crystal	symmetry	case	functional	net moment [μB per atom]
PrCd2	-	slab cut parallel to the (10-10) plane, ~9 Å thick, outermost Cd replaced by Pb	MGGAC	0.91
Mn4Fe2GaGe	Pmmm	-	DFT-r2SCAN	1.83
PtAu2F8	P21/c	-	DFT-r2SCAN	0.18
NaMg32Pt16Sn15	Fmm2	-	DFT-PBEsol	0.00